Simulation summary

## NaCa2 intermetallic in No. 164
r2SCAN results
density: 1.36 g/cm³
energy above competing phases: 82 meV/atom
cohesive energy: 1.67 eV/atom
states at Fermi level: 0.77 per eV per atom

## Ba2LaInSe5 (barium lanthanum indium selenide) in No. 36, gap: HSE06, wavelength: 589, thickness: 500
r2SCAN with independent particles and HSE06's gap results
electronic permittivity by independent particles: 5.96